Computed values

C22H24O2 in P-1 / r²SCAN+rVV10 / hole mass (along b) 5.2 m_e
RbAgMgSe2 in Cmme / r²SCAN+rVV10 / hole mass (along a) 0.35 m_e / hole mass (along c) 1.2 m_e / hole mass (along b) 2.5 m_e
trigonal CdSSeZn in P3m1 / r²SCAN / hole mass (in the ab plane) 0.77 m_e / hole mass (along c) 2.8 m_e
K4GeBr6 in P4/mnc / r²SCAN+rVV10 / hole mass (in the ab plane) 20 m_e / hole mass (along c) 0.32 m_e
orthorhombic Br2Cs5S4Ta in Amm2 / r²SCAN+rVV10 / hole mass (along a) 1.5 m_e / hole mass (along c) 44 m_e
tetragonal AlNi2SbZr2 in I-42d / r²SCAN / hole mass (in the ab plane) 1.2 m_e / hole mass (along c) 11 m_e
triclinic Cl6MnTl3 in P-1 / r²SCAN+U+rVV10 / hole mass (at 8° from [110]) 0.95 m_e / hole mass (at 20° from the normal to the bc plane) 1.8 m_e
orthorhombic ClO4PSr2 in Pbcm / r²SCAN / hole mass (along b) 2.7 m_e / hole mass (along a) 3.5 m_e / hole mass (along c) 27 m_e
monoclinic Bi3Cr4O12Y in Pm / r²SCAN+U / hole mass (at 8° from the normal to the ab plane) 1.3 m_e / hole mass (at 8° from a) 2.0 m_e / hole mass (along b) 6.7 m_e
SrRuF6 in P-1 / r²SCAN / hole mass (at 23° from the normal to the ab plane) 24 m_e / hole mass (at 10° from the normal to the ac plane) 25 m_e
monoclinic CoCrO6Y2 in P2_1/c / r²SCAN+U / hole mass (along b) 3.6 m_e / hole mass (at 14° from the normal to the ab plane) 3.7 m_e / hole mass (at 14° from a) 4.0 m_e
monoclinic I4MgMn in C2/m / r²SCAN+U+rVV10 / hole mass (along b) 0.40 m_e / hole mass (at 21° from [10−1]) 8.9 m_e / hole mass (at 22° from [101]) 26 m_e
monoclinic Ag2Cl6PdRb2 in C2/m / r²SCAN+rVV10 / hole mass (along b) 1.7 m_e / hole mass (along a) 2.9 m_e / hole mass (normal to the ab plane) 5.6 m_e
Mg2SnSiAs4 in I-4 / r²SCAN+rVV10 / hole mass (in the ab plane) 0.66 m_e / hole mass (along c) 0.53 m_e
C3H6N2O2S in P21/c / r²SCAN+rVV10 / hole mass (along b) 5.7 m_e / hole mass (along a) 6.9 m_e / hole mass (normal to the ab plane) 11 m_e
tetragonal BiCd2NaO4 in I-4m2 / r²SCAN / hole mass (in the ab plane) 0.23 m_e / hole mass (along c) 0.77 m_e
orthorhombic ClI3 in Cmc2_1 / r²SCAN+rVV10 / hole mass (along c) 1.3 m_e / hole mass (along a) 1.4 m_e
orthorhombic BaN2O2Si2 in Pbcn / r²SCAN / hole mass (along a) 2.1 m_e / hole mass (along b) 2.6 m_e / hole mass (along c) 2.8 m_e
K2BC3N3 in Fdd2 / r²SCAN / hole mass (along a) 4.0 m_e / hole mass (along b) 4.7 m_e / hole mass (along c) 8.4 m_e
monoclinic CaO4Rb2Th in P2/m / r²SCAN / hole mass (at 8° from [10−1]) 0.82 m_e / hole mass (along b) 4.2 m_e / hole mass (at 2° from [101]) 5.1 m_e
Tl2VI4Br2 in C2/m / r²SCAN+U+rVV10 / hole mass (along b) 0.74 m_e / hole mass (at 2° from c) 1.8 m_e / hole mass (at 2° from the normal to the bc plane) 1.9 m_e
RbAlP2O7 in P-1 / r²SCAN / hole mass (at 8° from b) 2.6 m_e / hole mass (at 16° from [111]) 4.6 m_e / hole mass (at 23° from [10−1]) 33 m_e
Sr2NiNpS5 in Cmc21 / r²SCAN / hole mass (along a) 0.41 m_e / hole mass (along c) 2.1 m_e / hole mass (along b) 33 m_e
Ca2MnN3 in Cmce / r²SCAN / hole mass (along a) 1.1 m_e / hole mass (along c) 3.6 m_e / hole mass (along b) 5.4 m_e